{"compound": "Nb2WS6", "space_group": "C2/m", "method": "r2SCAN+rVV10", "unit-cell volume [Å³]": 350.1, "number of atoms in the cell": 18, "volume per atom [Å³]": 19.45}
{"compound": "In4B3P6Sb", "space_group": "R3m", "method": "r2SCAN+rVV10", "unit-cell volume (hexagonal axes, Z = 3) [Å³]": 854.1}
{"compound": "barium zincate", "space_group": "P3121", "method": "r2SCAN+rVV10", "unit-cell volume [Å³]": 199.0, "number of atoms in the cell": 12}
{"compound": "Ti4O3N2", "space_group": "Immm", "method": "r²SCAN", "unit-cell volume (18 atoms) [Å³]": 180.7}
{"compound": "strontium aluminum niobate", "space_group": "C2/m", "method": "SOGGA", "unit-cell volume (20 atoms) [Å³]": 233.2}
{"compound": "HgTlInSnI4", "space_group": "Cm", "method": "r2SCAN+SOC", "unit-cell volume (16 atoms) [Å³]": 623.2}
{"compound": "W15Pd3In2", "space_group": "P4/mmm", "method": "r²SCAN", "unit-cell volume [Å³]": 323.8, "number of atoms in the cell": 20}
{"compound": "Cu7Ag", "space_group": "Fm-3m", "method": "MACE-MPA-0 (machine-learned potential)", "unit-cell volume (Z = 4) [Å³]": 411.6}
{"compound": "Al2(SeO4)3", "space_group": "P213", "method": "r²SCAN", "unit-cell volume [Å³]": 941.1, "number of atoms in the cell": 68, "volume per atom [Å³]": 13.84}
{"compound": "wurtzite SiGe", "space_group": "P63mc", "method": "MACE-MPA-0 (machine-learned potential)", "unit-cell volume [Å³]": 87.49, "number of formula units Z": 2}
{"compound": "Al3InS6", "space_group": "Cm", "method": "GGA-PBEsol", "unit-cell volume [Å³]": 501.9, "number of formula units Z": 2}
{"compound": "FeGa2Te4", "space_group": "P-42m", "method": "GGA-PBE", "unit-cell volume (7 atoms) [Å³]": 217.6}
{"compound": "rutile magnesium fluoride", "space_group": "P42/mnm", "method": "GGA-PBEsol", "remark": "doubtful", "unit-cell volume [Å³]": 65.84, "number of formula units Z": 2}
{"compound": "AgMgZn", "space_group": "Cmcm", "method": "PET-OMAD-S (machine-learned potential)", "unit-cell volume [Å³]": 413.1, "number of formula units Z": 8}
{"compound": "In2Ga3AlN6", "space_group": "Cm", "method": "GGA-PBEsol", "unit-cell volume [Å³]": 300.9, "number of formula units Z": 2, "volume per atom [Å³]": 12.54}
{"compound": "YbIn3", "space_group": "Pm-3m", "method": "HSE", "unit-cell volume [Å³]": 102.6, "number of atoms in the cell": 4, "volume per atom [Å³]": 25.66}